Calculations on C28H22O2S4 (P21/c) (at 2 GPa) with r2SCAN+D3(BJ) yield a change in volume of -10.72 %.

With DFT-r2SCAN, we obtain for Ga4NAs2P (R3m) (at 7.5 GPa) a change in volume of -7.047 %.

With DFT-r2SCAN, we obtain for Mg5ZnO6 (P4/mmm) (at 1.5 GPa) a change in volume of -0.842 %.

Calculations on NaTaN2 (R-3m) (under an applied pressure of 2.5 GPa) with DFT-r2SCAN yield a change in volume of -1.732 %.

Calculations on Si7C (I-42m) (under an applied pressure of 7.5 GPa) with DFT-r2SCAN yield a change in volume of -5.534 %.

With DFT-HSE06, we obtain for BaSbAsO6 (P312) (at 8 GPa) a change in volume of -6.546 %.